HSE predicts that K₃Na₃NiF₈ (potassium sodium nickel fluoride) [#166] has a sizes of the largest moments within atomic spheres (Ni) of 1.76 μB.
r²SCAN predicts that Ca₂WN₃ (calcium tungsten nitride) [#2] (temp. 300 K) has a median free path (heat carriers) of 19 nm, a median speed (heat carriers) of 2.7 km/s and a median lifetime (heat carriers) of 6.1 ps.